Computed values

crystal & space group & system & theory & remark & specific surface energy [J/m2] \\
\hline
Li7TlGa8Te16 & P-4 & (100) surface & DFT (r2SCAN) & - & 0.23 \\
ScCu4Al & Cmmm & (001) surface & DFT (r2SCAN) & - & 1.69 \\
Sc$_{6}$SiSn$_{2}$(10$\bar{1}$0) surface & P$\bar{6}$2m & 13.3 Å slab & PET-OMAD-S (machine-learned potential) & - & 1.30 \\
P$_{3}$Pd$_{4}$Sr$_{2}$(114) surface & I$\bar{4}$m2 & - & DFT (r2SCAN) & - & 0.92 \\
L12 Rh$_{3}$Zr(110) surface & - & terminated by a half-occupied layer of Rh, with ZrRh beneath & DFT (r2SCAN) & - & 2.45 \\
Pt4SnGe3Te4 & R3 & (01-12) surface & r2SCAN+rVV10 & may be polar & 1.23 \\
MoN$_{4}$Sc$_{3}$(31$\bar{1}$) surface & C2/m & - & DFT (r2SCAN) & - & 1.36 \\
B$_{6}$BrCsK$_{2}$O$_{10}$(110) surface & Cm & - & DFT (r2SCAN) & may be polar & 0.52 \\
rutile VO2 & P42/mnm & (101) surface, 9.5 Å film & DFT (r2SCAN) & - & 0.97 \\
KBa2SiO4F & I4/mcm & (101) surface & DFT (r2SCAN) & - & 0.68 \\
Al$_{3}$NiZr$_{2}$(10$\bar{1}$1) surface & R$\bar{3}$m & - & DFT (r2SCAN) & - & 1.88 \\
PdSiTi(001) surface & Pnma & Ti-terminated, with Si beneath & DFT (r2SCAN) & - & 2.38 \\